r2SCAN run on In2MgCu2S5 (Cm, monoclinic) (remark: without LO-TO splitting) finished: top optical phonon = 382 cm⁻¹
HSE06 run on In3SbS2 (Pmn21, orthorhombic) finished: calculated band gap = 0.00 eV
r²SCAN+rVV10 run on Hg2AgBSe4 (I-4, tetragonal) finished: mean electron mass = 0.04 electron masses
r²SCAN+D3(BJ)-ATM+SOC run on ThBaRb2S4 (P2/m, monoclinic) (remark: doubtful) finished: hole mass (harmonic mean over directions) = 0.887 m_e
r²SCAN+rVV10 run on PbS(100) covered by Cr2AlC(10-10) (remark: this method failed a lab check: work of separation) finished: work of separation = 0.92 J/m²
r2SCAN run on orthorhombic Ag2SO4 (Fddd) finished: elastic constant (C44) = 6.5 GPa, elastic constant (C55) = 14.9 GPa, elastic constant (C66) = 8.5 GPa
r2SCAN run on K3GdGe3O10H2 (Pnma, orthorhombic) finished: hole mass (along a) = 1.0 m_e, hole mass (along c) = 18 m_e
r²SCAN+rVV10 run on Bi2TeSe2 (Immm) finished: field gradient Vzz (Bi) = 18.7 ×10²¹ V/m², field gradient's asymmetry (Bi) = 0.02, quadrupole coupling size (Bi) = 190 MHz, highest NQR line (Bi) = 31.7 MHz, field gradient Vzz (Te) = -44.9 ×10²¹ V/m², field gradient's asymmetry (Te) = 0.16
BEEF-vdW run on InCu8 (100) (I4/mmm, tetragonal), 7.8 Å film finished: work function = 4.64 eV
r2SCAN run on CoRuAs (F-43m) finished: elastic constant C12 = 152.2 GPa, elastic constant C44 = 35.09 GPa, largest spin moment on one atom = 0.617 μB, transverse speed of sound in a polycrystal = 2.246 km/s, elastic Debye temperature = 312.2 K
PBEsol+SOC run on IrZr2 (I4/mcm, tetragonal) finished: plasma energy (a) = 3.0 eV, plasma energy (c) = 3.3 eV
r2SCAN run on Ir5Zr2MgB2 (P4/mbm, tetragonal) finished: mean interband ε2 from 800 to 2500 nm = 20
HSE12s run on Ni2VTe6 (C2/m, monoclinic), at 6 GPa finished: largest spin moment on one atom = 1.957 μB
r2SCAN run on 9R-IrBaO3 (R-3m, rhombohedral) finished: states at the Fermi level = 0.39 per eV per atom
r²SCAN+rVV10 run on AgLaGeTe3 (P21/m, monoclinic), at 300 K finished: frequency below which heat is carried (50%) = 27 cm-1, frequency below which heat is carried (90%) = 94 cm-1
r²SCAN+rVV10 run on NbRbS6 (Cc, monoclinic) finished: electron mass (at 9° from the normal to the ab plane) = 3.9 m_e, electron mass (along b) = 8.5 m_e, electron mass (at 9° from a) = 9.2 m_e
r2SCAN run on Zn2Pd2Mg (P4/mbm, tetragonal) finished: width of hyperbolic range = 0.00 eV, mean interband ε2 from 800 to 2500 nm = 22
linear response in r²SCAN run on Tc4MoSi3 (Cmcm, orthorhombic) finished: electron-phonon coupling λ = 0.53
r²SCAN+rVV10 run on Fm-3m TaC(100) on I41md TaP(001) finished: shortest distance across = 2.27 Å, contact potential = -0.907 eV
r2SCAN run on La3In5 (Cmcm) finished: nearest neighbours (In–In) = 3.02 Å, nearest neighbours (La–In) = 3.25 Å
r²SCAN+SOC run on okayamalite (Ca2SiB2O7), electrons as charge carriers finished: Seebeck coefficient at 300 K (doping 1e+18 per cm³) = -428 μV/K, Seebeck coefficient at 300 K (doping 1e+19 per cm³) = -236 μV/K, Seebeck coefficient at 300 K (doping 1e+20 per cm³) = -82 μV/K, Seebeck coefficient at 300 K (doping 1e+21 per cm³) = -23 μV/K
dielectric-dependent hybrid r²SCAN run on BP (F-43m, cubic) finished: calculated band gap = 2.01 eV [lab value: band gap = 2.1 eV]
r²SCAN+rVV10 run on KGe5P7 (P2/m, monoclinic) finished: shear modulus = 19 GPa, Young's modulus = 47 GPa
r2SCAN run on GaCu5Ge (Cmcm, orthorhombic) finished: resistivity times mean free path along worst axis = 13.3 ×10⁻¹⁶ Ω m²
r2SCAN run on AlPt2TiCa (I-4m2, tetragonal) finished: absorption of a small sphere in water (400 to 700 nm) = 16 μm²/μm³, absorption of a small sphere in water (700 to 1350 nm) = 6.9 μm²/μm³
r²SCAN+U run on Ti4Ba3O9 (C2, monoclinic) finished: distance to the next valence band of its spin = 0.11 eV
r²SCAN+rVV10 run on I-42d SiO2(100) on I4/mmm Li2CN2(101) finished: shortest distance across = 1.72 Å
r²SCAN+SOC run on MgPtF6 (R-3), electrons (remark: The electrons are so heavy that they may hop rather than move in bands, which the calculation assumes) finished: highest power factor over relaxation time (300 K) = 16 ×10¹⁰ W/(m K² s), highest power factor over relaxation time (600 K) = 17 ×10¹⁰ W/(m K² s), highest power factor over relaxation time (900 K) = 14 ×10¹⁰ W/(m K² s)
r2SCAN run on TaTi2Sc3N6 (C2/m, monoclinic) finished: calculated band gap = 0.00 eV
r²SCAN shifted to the HSE06 gap run on BiAg2LaO2S2 (P4mm, tetragonal) finished: calculated onset above band gap = 0.12 eV, onset of direct absorption at 10 per μm = 2.94 eV, direct absorption at 589 nm = 3.9 per μm, efficiency of an ideal solar cell 0.5 μm thick by direct absorption = 26.1 %
r2SCAN run on In2AgY (P4/mmm, tetragonal) finished: resistivity times mean free path along worst axis = 13.8 ×10⁻¹⁶ Ω m²
r²SCAN+SOC run on Bi2MgTe4 (R-3m) (remark: The undoped crystal's own electrons and holes change the coefficient by 10 μV/K or more up to 10¹⁹ per cm³ at 600 K and up to 10²⁰ at 900 K, and the second set's often at heavier doping and lower temperature too. Those values, of which some even have their sign reversed, hang on the gap, and on giving electrons and holes the same relaxation time. r2SCAN usually makes a gap too narrow. HSE06 gives these bands a gap of 0.32 eV) finished: undoped conductivity over relaxation time (300 K) = 0.0096 ×10¹⁸ per Ω m s, undoped conductivity over relaxation time (600 K) = 0.25 ×10¹⁸ per Ω m s, undoped conductivity over relaxation time (900 K) = 0.95 ×10¹⁸ per Ω m s